Simulation summary

When C14H28MnN6O4S2 in P-1 is calculated with r2SCAN+rVV10, the elastic modulus c24 is -0.3 GPa, the elastic modulus c25 is -0.3 GPa, the elastic modulus c26 is 2.2 GPa, the elastic modulus c34 is -3.2 GPa, the elastic modulus c35 is 4.1 GPa and the elastic modulus c36 is -1.1 GPa.
When BiSb3Se6 in P21/m (temperature: 300) is calculated with DFT (PBEsol), the phonon thermal conductivity κ_ph in the best heat-conducting direction at 300 K (Boltzmann transport, PBEsol functional) is 0.94 W m-1 K-1, the PBEsol-BTE mean phonon thermal conductivity at 300 K neglecting phonon-isotope scattering is 0.58 W m-1 K-1, the 4ph share of the total scattering rate of heat-carrying phonons in a PBEsol phonon BTE calculation at 300 K is 11.9 %, the MFP above which phonons contribute half of κ_L at 300 K from the Boltzmann transport equation with PBEsol is 3.5 nm, the PBEsol lattice thermal conductivity κ_a at T = 300 K from the Peierls–Boltzmann equation is 0.49 W m-1 K-1 and the lattice thermal conductivity along the b axis at 300 K from the Boltzmann transport equation with PBEsol is 0.94 W m-1 K-1.